cubic LaScGaAl (space group No. 216) was studied in r2SCAN, where its energy above hull equals 134 meV/atom, its cohesive energy equals 4.06 eV/atom, its states at Fermi level equals 0.41 per eV per atom, its unenhanced Sommerfeld coefficient equals 3.84 mJ/(mol K²) and its density equals 5.04 g/cm³.

Within PBEsol+DMFT, tetragonal Ir₃Ni (space group No. 123) is found to have an electronic heat capacity coefficient γ of 11.148 mJ/(mol K²).

Within r2SCAN, harmonic, at constant volume, LaNi2Ge2 (space group I4/mmm) is found to have a harmonic heat capacity at 298 K by r2SCAN of 118.5 J/(mol K).

WPt4Pd (space group Pmmm) was studied in PBEsol+DMFT, where its electronic heat capacity coefficient γ equals 10.272 mJ/(mol K²).

Within PBEsol+DMFT, orthorhombic MoSi (space group No. 63) is found to have an electronic heat capacity coefficient γ of 2.738 mJ/(mol K²).

cubic MoMnFeGa (space group No. 216) was studied in PBEsol+DMFT, where its electronic heat capacity coefficient γ equals 2.320 mJ/(mol K²).

Within r2SCAN, tetragonal FeCuP (space group No. 129) is found to have an energy above hull of 114 meV/atom, a cohesive energy of 4.17 eV/atom, a states at Fermi level of 0.20 per eV per atom, an unenhanced Sommerfeld coefficient of 1.38 mJ/(mol K²) and a density of 6.92 g/cm³.

Within r2SCAN+rVV10, monoclinic UO₂(H₂PO₂)₂·H₂O (space group No. 14) is found to have an isochoric heat capacity (50 K) of 53 J/(mol K), an isochoric heat capacity (100 K) of 109 J/(mol K), an isochoric heat capacity (200 K) of 173 J/(mol K), an isochoric heat capacity (298 K) of 216 J/(mol K), an isochoric heat capacity (600 K) of 294 J/(mol K) and an isochoric heat capacity (1000 K) of 339 J/(mol K).

ZrTi2Ni2Pd2As4 (space group Pm) was studied in r2SCAN, where its energy above hull equals 16 meV/atom, its cohesive energy equals 4.81 eV/atom, its states at Fermi level equals 0.15 per eV per atom, its unenhanced Sommerfeld coefficient equals 4.0 mJ/(mol K²) and its density equals 7.62 g/cm³.

orthorhombic Sc₅Zr₅Sn₆ (space group No. 38) was studied in r2SCAN, where its energy above hull equals 20 meV/atom, its cohesive energy equals 4.93 eV/atom, its states at Fermi level equals 0.46 per eV per atom, its unenhanced Sommerfeld coefficient equals 17.3 mJ/(mol K²), its density equals 6.36 g/cm³ and its formation energy with spin-orbit coupling equals -0.674 eV/atom.

rock-salt hafnium nitride (HfN) was studied in r2SCAN, where its mean linear thermal expansion coefficient at 300 K equals 6.529 10⁻⁶/K, its mean Grüneisen parameter at 300 K equals 1.975, its heat capacity at constant pressure at 300 K equals 40.54 J/(mol K) and its entropy at 298.15 K equals 45.76 J/(mol K). Measurements on HfN (Fm-3m) find a linear thermal expansion coefficient of 6.9 10⁻⁶/K (293 to 1373 K, porosity 3.1%), a heat capacity of 40.4 J/(mol K) and a standard entropy of 45.2 J/(mol K) (cubic, 298 K).

Within r2SCAN, tetragonal Ca₂Pt₃GaSi₄ (space group No. 115) is found to have an energy above hull of 6 meV/atom, a cohesive energy of 5.15 eV/atom, a states at Fermi level of 0.35 per eV per atom, an unenhanced Sommerfeld coefficient of 8.3 mJ/(mol K²), a density of 8.04 g/cm³ and a formation energy with spin-orbit coupling of -0.864 eV/atom.

tetragonal La₂TiZnAs₂O₂ (space group No. 115) was studied in PBEsol+DMFT, where its electronic heat capacity coefficient γ equals 13.088 mJ/(mol K²).

Within PBEsol+DMFT, cubic vanadium disilicide (VSi2) (space group No. 225) is found to have an electronic heat capacity coefficient γ of 14.763 mJ/(mol K²). In the lab, VSi2 (P6222) shows a Sommerfeld coefficient of 6.06 mJ/(mol K²) (low-temperature specific heat).

Within r2SCAN+U+rVV10, tetragonal Rb₃Mn₂Cl₇ (space group No. 139) is found to have an isochoric heat capacity (50 K) of 138 J/(mol K), an isochoric heat capacity (100 K) of 226 J/(mol K), an isochoric heat capacity (200 K) of 276 J/(mol K), an isochoric heat capacity (298 K) of 288 J/(mol K), an isochoric heat capacity (600 K) of 296 J/(mol K) and an isochoric heat capacity (1000 K) of 299 J/(mol K).

Within r2SCAN+U, monoclinic Ba₃CuFe₂O₉ (space group No. 12) is found to have an energy above hull of 99 meV/atom, a states at Fermi level of 0.33 per eV per atom, an unenhanced Sommerfeld coefficient of 11.6 mJ/(mol K²) and a density of 6.42 g/cm³.

tetragonal TiFe₂Al (space group No. 123) ((100) plane strained biaxially by -2.25%, remaining dimensions unchanged) was studied in PBEsol+DMFT, where its electronic heat capacity coefficient γ equals 15.180 mJ/(mol K²).

tetragonal YSi₂NbO₈ (space group No. 119) was studied in PET-OMAD-S (machine-learned potential), where its lowest optical phonon at the zone centre (negative if imaginary) equals 115.9 cm⁻¹, its mean linear thermal expansion coefficient at 300 K equals 2.771 10⁻⁶/K, its mean Grüneisen parameter at 300 K equals 0.641, its heat capacity at constant pressure at 300 K equals 204.4 J/(mol K) and its entropy at 298.15 K equals 178.6 J/(mol K).

Within PBEsol+DMFT, tetragonal Sc₂TiMnSi₂ (space group No. 115) is found to have an electronic heat capacity coefficient γ of 22.176 mJ/(mol K²).

tetragonal Mg₃RhAg₂ (space group No. 123) was studied in PBEsol, where its lowest optical phonon at the zone centre (negative if imaginary) equals 80.62 cm⁻¹, its mean linear thermal expansion coefficient at 300 K equals 17.11 10⁻⁶/K, its mean Grüneisen parameter at 300 K equals 1.853, its heat capacity at constant pressure at 300 K equals 144.90 J/(mol K) and its entropy at 298.15 K equals 205.86 J/(mol K).

Within r2SCAN, orthorhombic IrCu₄Zn₃ (space group No. 71) is found to have an energy above hull of 14 meV/atom, a cohesive energy of 3.53 eV/atom, a states at Fermi level of 0.27 per eV per atom, an unenhanced Sommerfeld coefficient of 5.12 mJ/(mol K²), a density of 10.66 g/cm³ and a formation energy with spin-orbit coupling of -0.135 eV/atom.

hexagonal TiAg₃ (space group No. 194) (biaxially strained by +2% in the (0001) plane) was studied in PBEsol+DMFT, where its electronic heat capacity coefficient γ equals 20.540 mJ/(mol K²).

Within r2SCAN, tetragonal ordered Hf₀.₅Zr₂.₅Zn₂ (space group No. 123) is found to have an energy above hull of 19 meV/atom, a cohesive energy of 4.31 eV/atom, a states at Fermi level of 0.56 per eV per atom, an unenhanced Sommerfeld coefficient of 6.60 mJ/(mol K²), a density of 7.70 g/cm³ and a formation energy with spin-orbit coupling of -0.245 eV/atom.

Within r2SCAN, hexagonal CoZn₁₅ (space group No. 187) is found to have an energy above hull of 35 meV/atom, a cohesive energy of 1.68 eV/atom, a states at Fermi level of 0.22 per eV per atom, an unenhanced Sommerfeld coefficient of 8.3 mJ/(mol K²) and a density of 7.89 g/cm³.